When PbB2O3F2 (P31m) is calculated with rev-vdW-DF2, the unit cell volume (Z = 1) is 84.32 Å³.

When Hg3Sn3Se5Te (P3m1) is calculated with MACE-MPA-0 (machine-learned potential), the unit cell volume (Z = 1) is 320.6 Å³.